[r2SCAN+rVV10] P63/mmc Cr2AlC(0001) on P63/m Ba4Ta2O9(0001) (remark: this method failed a lab check: work of separation): work of separation W_sep = 0.27 J/m²
[r2SCAN+rVV10] Pt(110) on PdGa(110): work of separation W_sep = 4.27 J/m², shortest nearest-neighbour distance across the interface = 2.49 Å, work function of Pt minus that of PdGa = 1.04 eV
[r2SCAN+rVV10] Ti2AlC(0001) on AgAuF4(110) (remark: this method failed a lab check: work of separation): work of separation W_sep = 7.15 J/m²
[r2SCAN+rVV10] MgBr2(0001) on GaP(110), fit 3: work of separation W_sep = 0.168 J/m², shortest nearest-neighbour distance across the interface = 3.57 Å, interface dipole = -0.123 eV
[r2SCAN+rVV10] Hf-terminated SrHfO3(010) (orthorhombic perovskite structure)–Ir(001) interface (remark: this method failed a lab check: a work of adhesion's change between two substrates): work of separation W_sep = 1.83 J/m², work of adhesion W_ad (at most 2γ_metal) = 1.83 J/m², Young–Dupré contact angle = 119 degrees
[r2SCAN+rVV10] LaCuOS(001) on Pr2O2Se(01-11): work of separation W_sep = 1.33 J/m², shortest nearest-neighbour distance across the interface = 1.97 Å, interface dipole = 0.58 eV
[r2SCAN+rVV10] cubic HfO2(110) on ScNiSb(110): work of separation W_sep = 1.74 J/m², shortest nearest-neighbour distance across the interface = 2.06 Å, interface dipole = -1.53 eV
[r2SCAN+rVV10] Cmce BaB2Se6(001) on P63/m Si3N4(10-10): work of separation W_sep = 0.62 J/m², shortest nearest-neighbour distance across the interface = 2.42 Å, interface dipole = -0.62 eV